According to r²SCAN+U, K2CoO3 (Cmcm) has a mean Bader basin volume (K) of 18.2 Å³, a mean Bader basin volume (Co) of 8.1 Å³ and a mean Bader basin volume (O) of 15.1 Å³.

According to DFT-r2SCAN, ScSbIn$_2$O$_6$ (No. 146) ((2,2) superlattice) has a density of 6.239 g/cm³, a mean distance to the nearest neighbour of 2.135 Å, a lattice constant a of 5.625 Å, a lattice constant c of 28.70 Å, a mean distance from Sb to its 3 nearest neighbours of 2.185 Å and a mean distance from Sc to its 3 nearest neighbours of 2.152 Å.

According to r²SCAN+rVV10, ScLa$_3$Se$_6$ (No. 58) has a mean Bader charge (La) of 1.84 e, a mean Bader charge (Sc) of 1.81 e and a mean Bader charge (Se) of -1.22 e.

At the r²SCAN + spin-orbit coupling level, CB electrons in PdGeS (No. 29) (remark: The undoped crystal's own electrons and holes change the coefficient by 10 μV/K or more up to 10¹⁹ per cm³ at 600 K and up to 10²⁰ at 900 K, and the second set's often at heavier doping and lower temperature too. Those values hang on the gap, and on giving electrons and holes the same relaxation time. r2SCAN usually makes a gap too narrow. HSE06 gives these bands a gap of 0.46 eV) shows a highest power factor over relaxation time (300 K) of 7.2 ×10¹⁰ W/(m K² s), a highest power factor over relaxation time (600 K) of 26 ×10¹⁰ W/(m K² s) and a highest power factor over relaxation time (900 K) of 51 ×10¹⁰ W/(m K² s).

According to DFT-r2SCAN, MnNd$_2$BaS$_5$ (No. 140) (remark: without LO-TO splitting) has a highest zone-center phonon of 388 cm⁻¹.

According to DD-RSH-CAM, $\mathrm{Sn_{In}}$ in In$_2$ZnTe$_3$Se (No. 1) (Wyckoff position 1a (0.24, 0.76, 0.48)) has a transition level above valence band (+1/0) of 1.32 eV, a transition level below conduction band (+1/0) of 0.57 eV, a transition level above valence band (0/-1) of 1.44 eV and a transition level below conduction band (0/-1) of 0.46 eV.

At the r²SCAN+rVV10 level, Sn$_3$Te$_2$I$_2$ (No. 12) shows an electron density of states mass of 0.55 m_e, an effective density of conduction states at 300 K of 1e+19 per cm³, a distance to the next conduction band of 0.12 eV, a hole mass of 0.18 m_e, a hole density of states mass of 0.55 m_e and an effective density of valence states at 300 K of 1e+19 per cm³.

According to AM05, Co$_2$PdMoGe$_2$ (No. 99) has a theoretical band gap of 0.00 eV.